Simulation summary

HgZn4Se3Te2 (R3m) / Stillinger-Weber (force field) / conventional cell volume (hexagonal axes, 30 atoms): 772.9 Å³ / volume per atom: 25.76 Å³
Mo2CuCo (P3m1) / GGA-PBEsol / volume of the unit cell: 53.41 Å³ / number of atoms in the cell: 4 / volume per atom: 13.35 Å³
SrRuO4 (I4_1/amd) / r²SCAN / volume of the conventional unit cell: 398.4 Å³ / number of formula units Z: 4
CaCdTi4O8 (Amm2) / r²SCAN+D3(BJ) / unit-cell volume: 294.8 Å³ / number of formula units Z: 2
NiRu (R-3m) / GGA-PBEsol / volume of the conventional unit cell (hexagonal axes): 145.1 Å³ / number of formula units Z: 6 / volume per atom: 12.10 Å³
TaNbO5 (Pmn2_1) / SevenNet-l3i5 (machine-learned potential) / unit cell volume (Z = 2): 201.7 Å³
LiZrCu3Au (R3m) / r²SCAN / unit cell volume (hexagonal axes, Z = 3): 269.7 Å³ / volume per atom: 14.98 Å³
BaPtO3 (P63mc) / SevenNet-l3i5 (machine-learned potential) / cell volume (Z = 2): 163.7 Å³